When gamma-magnesium dihydride (Pbcn, No. 60) (input cell of Pbcn symmetry) is calculated with RPA@r²SCAN, the E_form is -0.3 eV/atom. As measured, MgH2 (P42/mnm) has a formation enthalpy of -74.6 kJ/mol.
We ran r²SCAN+rVV10 shifted to the HSE06 gap on C₁₆H₁₈NPS₂ (P1̄, No. 2) and found that its refractive index at 589 nm nearly normal to the bc plane is 1.77, its refractive index n at 20° from [010] (λ = 589 nm) is 1.87 and its refractive index (589 nm, 23° from c) is 1.98.
We ran r²SCAN with HSE06 band edges on a potassium-on-barium substitution in BaZnP₂O₇ (barium zinc diphosphate) (P1̄, No. 2) (remark: further charges may be stable) and found that its ZPL of the conduction-band-to-defect transition (initial charge state 0) is 5.02 eV, its Franck-Condon shift d_FC for capture of an electron by a center of charge 0 is 1.35 eV, its ⟨ħω⟩ (e⁻ capture, initial q = 0) is 91 meV, its classical barrier for nonradiative electron capture in the 0 charge state is 2.48 eV, its vertical emission energy for radiative electron capture by the 0 state is 3.66 eV and its emission linewidth at 300 K for electron capture by the 0 charge state is 0.85 eV.
We ran r²SCAN+U on Na₃V(BO₃)(PO₄) (P2₁/m, No. 11) and found that its Curie-Weiss temperature θ_CW is -1.7 K.
When LiSi₂P₃ (Imm2, No. 44) (shear strain of +2.25% between the [001] and [100] directions) is calculated with r²SCAN, the calculated lowest direct bandgap is 0.372 eV.
We ran a learned potential on non-crystalline GaGeTe (atomic ratio Ga:Ge:Te = 8:12:80) and found that its density is 5.433 g/cm3, its number density is 28.115 atoms/nm³ and its ⟨CN⟩ is 2.635.
We ran r²SCAN on Cr₂MnC₂ (Pnma, No. 62) and found that its largest local moment is 2.75 μ_B, its volume magnetization μ_0M is 0.00 T, its magnitude of the spin polarisation of the Fermi-level density of states is 0.00 % and its energy of the lowest non-ferromagnetic order relative to the ferromagnetic state is -35 meV per magnetic atom.
We ran MACE-MPA-0 (machine-learned potential) on BaLaAuTe₃ (Cmcm, No. 63) (remark: without LO-TO splitting) and found that its highest-frequency Γ mode without LO–TO splitting is 129 cm-1.
We ran r²SCAN+rVV10 on RbK₄I₄Br (I4/m, No. 87) and found that its Br 4p PDOS per atom integrated over occupied states is 5.8 and its occupied Br 4p band center relative to the valence band maximum is -1.00 eV.
We ran r²SCAN on YSc₄ (I4/mmm, No. 139) and found that its density of states at the Fermi level is 1.11 per eV per atom.
We ran r²SCAN on Y6MgS8 (Fm-3m) and found that its Y 4d projected DOS at the Fermi level (states/eV per Y atom) is 0.55 and its S 3p projected DOS at the Fermi level (states/eV per S atom) is 0.051.
When Sr2Au3Sb (Fmmm) is calculated with r²SCAN, the Sr 4d projected DOS at the Fermi level (states/eV per Sr atom) is 0.37, the Au 5d projected DOS at the Fermi level (states/eV per Au atom) is 0.072, the Sb 5s projected DOS at the Fermi level (states/eV per Sb atom) is 0.020 and the Sb 5p projected DOS at the Fermi level (states/eV per Sb atom) is 0.43.
We ran r²SCAN + spin-orbit coupling on electrons in CaBi2B4O10 (P-1) and found that its maximum S²σ/τ at 300 K is 4.9 ×10¹⁰ W/(m K² s), its maximum S²σ/τ at 600 K is 5.1 ×10¹⁰ W/(m K² s) and its maximum S²σ/τ at 900 K is 4.5 ×10¹⁰ W/(m K² s).
When conduction electrons in Nb₂Co₂InSb (I4̄2d, No. 122) is calculated with r²SCAN + spin-orbit coupling (remark: The undoped crystal's own electrons and holes change the coefficient by 10 μV/K or more up to 10¹⁸ per cm³ at 600 K and up to 10¹⁹ at 900 K, and the second set's often at heavier doping and lower temperature too. Those values hang on the gap, and on giving electrons and holes the same relaxation time. HSE06 gives these bands a gap of 0.89 eV), the Seebeck coefficient (1e+18 cm⁻³ doping, 300 K) is -616 μV/K, the Seebeck coefficient (1e+19 cm⁻³ doping, 300 K) is -420 μV/K, the Seebeck coefficient (1e+20 cm⁻³ doping, 300 K) is -236 μV/K and the Seebeck coefficient (1e+21 cm⁻³ doping, 300 K) is -89 μV/K.
When TiPt2Se6 (C2/m) is calculated with r²SCAN+D3(BJ), the effective mass of electrons is 0.37 m_e.
When ScTi3Ru4 (Pmmm) is calculated with r²SCAN, the average volume per atom is 15 A^3/atom.